{"compound": "NdZn2Ge2", "space_group": "#139", "method": "anisotropic Eliashberg theory in r2SCAN", "anisotropic Eliashberg T_c (r2SCAN) [K]": 4.3}